Hf2 Mg1 Zr6 (P6̄m2, hexagonal) by DFT (r2SCAN) → crystal density 7.34 g/cm³
Ac1 Ga1 O3 (Pm3̄m, cubic) by DFT (r2SCAN) → crystal density 9.33 g/cm³, formation energy ΔEcp relative to the most competing phases -43 meV atom⁻¹, cohesive energy (E_coh) 5.94 eV per atom
Ca1 Pd7 (P6₃/mmc, hexagonal) by DFT (r2SCAN) → crystal density 10.31 g/cm³, formation energy ΔEcp relative to the most competing phases 12 meV atom⁻¹, cohesive energy (E_coh) 4.12 eV per atom, electronic DOS g(EF) 1.26 per eV per atom
Ag2 Ge1 S4 Sr1 (Pmn2₁, orthorhombic) by r²SCAN+rVV10 → crystal density 4.46 g/cm³ [measured: Ag2 Ge1 S4 Sr1 (tetragonal, I-42m): density 4.688 g/cm³ (calculated from X-ray cell)]
B1 Cr4 (Pmmm, orthorhombic) by DFT (r2SCAN) → crystal density 6.50 g/cm³, formation energy ΔEcp relative to the most competing phases 58 meV atom⁻¹, cohesive energy (E_coh) 4.14 eV per atom, electronic DOS g(EF) 0.24 per eV per atom [measured: B1 Cr4 (orthorhombic, D1f type, Fddd): density 6.24 g/cm³ (calculated from lattice constants)]
Al1 O6 Ta2 (P4₂/mnm, tetragonal) by DFT (r2SCAN) → crystal density 8.36 g/cm³, formation energy ΔEcp relative to the most competing phases 34 meV atom⁻¹, cohesive energy (E_coh) 7.13 eV per atom
melt-quenched amorphous SiYON (27.8 at.% Si, 11.4 at.% Y, 37.1 at.% O and 23.7 at.% N) by r²SCAN+rVV10 (remark: a learned potential made the glass) → mass per unit volume 3.552 g/cm³, modulus of elasticity 123.879 GPa, mean coordination of the cations 4.689, average bond length 1.948 Å, energy of formation from the elements -2.439 eV per atom
Al2 N4 Si1 Zn1 (Pmn2₁, orthorhombic) by DFT (r2SCAN) → crystal density 4.08 g/cm³, formation energy ΔEcp relative to the most competing phases -6 meV atom⁻¹, cohesive energy (E_coh) 5.36 eV per atom
Cs2TiMo3O12 (P1) by DFT (r2SCAN) → crystal density 3.48 g/cm³, formation energy ΔEcp relative to the most competing phases 31 meV atom⁻¹, cohesive energy (E_coh) 5.54 eV per atom
Ca4 N1 P1 Te1 (Cmcm, orthorhombic) by DFT (r2SCAN) → crystal density 3.270 g/cm³, avg. NN distance rNN 2.582 Å, lattice constant a 6.624 Å, unit-cell edge length b 15.37 Å, c lattice constant 6.640 Å, mean bond length between the P site and its 9 nearest neighbours 3.212 Å
CrRhPt2 (P4/mmm) by DFT (r2SCAN) → crystal density 15.79 g/cm³, cohesive energy (E_coh) 5.36 eV per atom, electronic DOS g(EF) 1.14 per eV per atom
Lu3GaO (Pm-3m) by DFT (PBEsol) → crystal density 10.97 g/cm³, avg. NN distance rNN 2.448 Å, lattice constant a 4.521 Å, mean bond length between the Lu site and its 2 nearest neighbours 2.260 Å
Mo1 O6 Sb2 (P1̄, triclinic) by r²SCAN+rVV10 → crystal density 5.77 g/cm³, formation energy ΔEcp relative to the most competing phases -6 meV atom⁻¹, cohesive energy (E_coh) 4.96 eV per atom
Ti5MoGa2 (P-4m2) by DFT (r2SCAN) → crystal density 6.19 g/cm³
SrTi(AsO4)2 (C2/m) by DFT (r2SCAN) → crystal density 4.13 g/cm³, formation energy ΔEcp relative to the most competing phases 14 meV atom⁻¹, cohesive energy (E_coh) 5.18 eV per atom
Ni1 Se3 U1 (Pnma, orthorhombic) by DFT (r2SCAN) → crystal density 8.29 g/cm³, formation energy ΔEcp relative to the most competing phases 45 meV atom⁻¹, cohesive energy (E_coh) 4.58 eV per atom, electronic DOS g(EF) 0.08 per eV per atom
Dy6MoO12 (P21/c) by DFT (r2SCAN) → crystal density 8.14 g/cm³, formation energy ΔEcp relative to the most competing phases 36 meV atom⁻¹
SrGaO (C2/m) by DFT (r2SCAN) → crystal density 5.08 g/cm³, formation energy ΔEcp relative to the most competing phases 111 meV atom⁻¹, cohesive energy (E_coh) 4.38 eV per atom, electronic DOS g(EF) 0.13 per eV per atom
ilmenite-type CaPbO₃ by DFT (r2SCAN) → crystal density 6.78 g/cm³, cohesive energy (E_coh) 4.65 eV per atom
Ni9 Sr1 (P3̄, trigonal) by DFT (r2SCAN) → crystal density 6.88 g/cm³, formation energy ΔEcp relative to the most competing phases 37 meV atom⁻¹, cohesive energy (E_coh) 4.34 eV per atom, electronic DOS g(EF) 1.02 per eV per atom
ordered In₀.₇₅Ga₀.₂₅As₀.₅Sb₀.₁₂₅P₀.₃₇₅ (Fmm2, orthorhombic) by DFT (r2SCAN) → crystal density 5.222 g/cm³, avg. NN distance rNN 2.548 Å, lattice constant a 8.438 Å, unit-cell edge length b 8.446 Å, c lattice constant 23.96 Å, average nearest-neighbor distance around Sb (CN = 4) 2.702 Å
Cu4WO5 (I-4) by r²SCAN+rVV10 → crystal density 6.43 g/cm³, cohesive energy (E_coh) 5.05 eV per atom
melt-quenched amorphous zinc gallium oxide (Zn₀.₇₇Ga₀.₂₃O₁.₁₁₅) by r²SCAN+rVV10 (remark: a learned potential made the glass) → mass per unit volume 5.397 g/cm³, modulus of elasticity 92.8 GPa, mean coordination of the cations 4.20, average bond length 1.958 Å, energy of formation from the elements -1.66 eV per atom
Zr4CoNi (I422) by DFT (r2SCAN) → crystal density 7.33 g/cm³
Mg12 Pt8 Zn5 (R3m, rhombohedral) by DFT (r2SCAN) → crystal density 8.53 g/cm³, formation energy ΔEcp relative to the most competing phases 69 meV atom⁻¹, cohesive energy (E_coh) 3.56 eV per atom, electronic DOS g(EF) 0.35 per eV per atom
ScBeSi (P63/mmc) by r²SCAN+rVV10 → crystal density 3.03 g/cm³, formation energy ΔEcp relative to the most competing phases -23 meV atom⁻¹, cohesive energy (E_coh) 4.95 eV per atom, electronic DOS g(EF) 0.42 per eV per atom
Hf1 S3 Zr1 (C2/m, monoclinic) by DFT (r2SCAN) → crystal density 6.02 g/cm³, formation energy ΔEcp relative to the most competing phases 8 meV atom⁻¹, cohesive energy (E_coh) 6.00 eV per atom, electronic DOS g(EF) 0.43 per eV per atom
Ni1 O6 Pr2 Rh1 (P2₁/c, monoclinic) by r²SCAN+U → crystal density 7.37 g/cm³, formation energy ΔEcp relative to the most competing phases -25 meV atom⁻¹
Ga1 Ni2 O4 (Fd3̄m, cubic) by r²SCAN+U → crystal density 6.00 g/cm³
melt-quenched amorphous indium gallium hafnium oxide (In₀.₆₄Ga₀.₂₃Hf₀.₁₃O₁.₅₆₅) by r²SCAN+rVV10 (remark: a learned potential made the glass) → volumetric mass density 6.92 g/cm³
Mo8 N12 Ni3 (P3̄1m, trigonal) by DFT (r2SCAN) → crystal density 8.11 g/cm³, formation energy ΔEcp relative to the most competing phases 1 meV atom⁻¹, cohesive energy (E_coh) 5.52 eV per atom, electronic DOS g(EF) 0.15 per eV per atom
Cu5 O4 Y1 (P2/c, monoclinic) by r²SCAN+rVV10 → crystal density 5.69 g/cm³, formation energy ΔEcp relative to the most competing phases 88 meV atom⁻¹, cohesive energy (E_coh) 4.93 eV per atom